Calculated properties

| formula | space group | theory | remark | result |
|---|---|---|---|---|
| PtCu3 | P4/mmm | DFT (LDA) | - | unit cell volume 47.86 Å³; number of atoms in the cell 4 |
| rhombohedral Pd3Sn2S2 (palladium tin sulfide) | R-3m, rhombohedral | DFT (PBEsol) | - | unit cell volume (hexagonal axes, Z = 3) 395.3 Å³; volume per atom 18.83 Å³ |
| orthorhombic TiPSe | Immm, orthorhombic | r2SCAN+SOC | - | unit cell volume 199.8 Å³; number of formula units Z 4 |
| hexagonal Hf3Ru3BP2 | P-62m, hexagonal | DFT (r2SCAN) | - | unit cell volume 128.5 Å³; number of formula units Z 1 |
| BaLaNiO4 | I4mm | r2SCAN+U | - | unit cell volume (Z = 2) 194.6 Å³ |
| cubic intermetallic LiZrPdGa | F-43m, cubic | WC | - | unit cell volume (16 atoms) 248.0 Å³ |
| Si-XII | - | MACE-MPA-0 (machine-learned potential) | doubtful: this method may have relaxed the cell to another structure than the given one | unit cell volume (hexagonal axes) 441.8 Å³; number of atoms in the cell 24 |
| Li2ThGeSe4 | P2/m | DFT (r2SCAN) | - | unit cell volume (Z = 1) 189.8 Å³; volume per atom 23.72 Å³ |
| orthorhombic In3BP3As | Amm2, orthorhombic | PET-OMat-S (machine-learned potential) | - | unit cell volume (16 atoms) 367.8 Å³; volume per atom 22.98 Å³ |
| tetragonal V3C2 (vanadium carbide) | P4/mbm, tetragonal | r2SCAN-L | - | unit cell volume 93.26 Å³; number of formula units Z 2 |
| BiScO4 | I41md | DFT (r2SCAN) | - | unit cell volume 311.0 Å³; number of atoms in the cell 24 |
| trigonal Cs2TiF6 (cesium titanium fluoride) | P-3m1, trigonal | DFT (LDA) | - | unit cell volume 150.5 Å³; number of formula units Z 1 |
| monoclinic HfWTi2O8 (hafnium tungsten titanium oxide) | Cm, monoclinic | DFT (r2SCAN) | - | unit cell volume 307.0 Å³; number of formula units Z 2; volume per atom 12.79 Å³ |
| monoclinic BaSr2Mg2As4 (barium strontium magnesium arsenide) | C2/m, monoclinic | PET-OMat-S (machine-learned potential) | - | unit cell volume (18 atoms) 508.6 Å³; volume per atom 28.25 Å³ |
| Cs2MgHgF6 | Fm-3m | DFT (r2SCAN) | - | unit cell volume 665.2 Å³; number of formula units Z 4; volume per atom 16.63 Å³ |
| Zr6CSb | R-3 | HISS | - | unit cell volume (hexagonal axes, 24 atoms) 500.1 Å³ |